First-principles data

We ran r2SCAN meta-GGA on MgNbN2 in R-3m and found that its net moment is 0.00 μB/formula unit.
We ran r2SCAN meta-GGA on BeScAlSnO6 in Pna2_1 and found that its net moment is 0.00 μB/formula unit.
We ran mBEEF on Mn3Ga2Al in Cmmm (remark: other calculations of this phase find no net moment) and found that its net moment is 8.42 μB/formula unit.
We ran DFT (PBEsol) on MnS2 in Pa-3 (remark: other calculations of this phase find no net moment) and found that its net moment is 1.00 μB/formula unit.
We ran TM on MgVO3 in Cmcm (remark: other calculations of this phase find no net moment) and found that its net moment is 1.0 μB/formula unit.
We ran r2SCAN meta-GGA on Ag2Al2TeS3 in C2 and found that its net moment is 0.00 μB/formula unit.
We ran DFT (PBE) on Cs9GdTe6 in Cm and found that its net moment is 7.00 μB/formula unit.
We ran r2SCAN meta-GGA on Tl4TiO4 in C2/m and found that its net moment is 0.00 μB/formula unit.
When Sc2SCl2 in R-3m is calculated with r2SCAN meta-GGA, the net moment is 0.00 μB/formula unit.
We ran r2SCAN meta-GGA on Fe5Ir4Al in Cmmm and found that its net moment is 18.72 μB/formula unit.
When CuPVO4 in P21/c is calculated with r2SCAN meta-GGA, the net moment is 0.00 μB/formula unit.
We ran HSE06+D3 on Y2SeS2 in Immm and found that its net moment is 0.00 μB/formula unit.
We ran r2SCAN+SOC on CoPt in Pnma and found that its net moment is 2.41 μB/formula unit.
When orthorhombic LuGaO3 is calculated with r2SCAN meta-GGA, the net moment is 0.00 μB/formula unit.
We ran HSE06 hybrid DFT on SrGa12O19 in P6_3/mmc and found that its net moment is 0.00 μB/formula unit.
When Gd2GaAsO7 in Imma is calculated with r2SCAN meta-GGA, the net moment is 0.00 μB/formula unit.
When VCoAs in F-43m is calculated with r2SCAN meta-GGA, the net moment is 1.00 μB/formula unit.
We ran r2SCAN meta-GGA on Ru3Ag2Co7 in P3m1 (remark: another spin order may be lower) and found that its net moment is 12.92 μB/formula unit.
We ran HSE06 hybrid DFT on MnPt3O8 in R-3m (remark: not the ground state) and found that its net moment is 3.0 μB/formula unit.
We ran r2SCAN meta-GGA on CaLa3Sb4 in Pm-3m and found that its net moment is 0.00 μB/formula unit.
We ran PBEsol+SOC on FeNi4Zn3 in P4/mmm (remark: other calculations of this phase find no net moment) and found that its net moment is 3.25 μB/formula unit.
When Gd2CoAl4Ge2 in I4/mmm is calculated with HSE06 hybrid DFT (remark: other calculations of this phase find no net moment), the net moment is 14.17 μB/formula unit.
We ran r2SCAN meta-GGA on IrCo8 in I4/mmm and found that its net moment is 16.09 μB/formula unit.
We ran r2SCAN meta-GGA on CdZnTe2 in C2/m and found that its net moment is 0.00 μB/formula unit.
When Au2GeSe2S in Cmc2_1 is calculated with HSE06+D3, the net moment is 0.00 μB/formula unit.
We ran r2SCAN meta-GGA on Ni2In3 in P-3m1 and found that its net moment is 0.00 μB/formula unit.
When BaMn2Fe4O11 in P6_3/mmc is calculated with r2SCAN+U, the net moment is 4.00 μB/formula unit.
We ran DFT-LDA on NiCu in Pm-3m and found that its net moment is 0.00 μB/formula unit.
When TiS2 in P-3m1 is calculated with r2SCAN meta-GGA, the net moment is 0.00 μB/formula unit.
We ran DFT (PBE) on Fe3CoPt3Ni5 in Pmm2 (remark: another spin order may be lower) and found that its net moment is 15.03 μB/formula unit.
When Cd2TeSe in P-4m2 is calculated with HSE06+D3, the net moment is 0.00 μB/formula unit.
When LiAgTiO3 in C2/m is calculated with HSE06 hybrid DFT, the net moment is 0.00 μB/formula unit.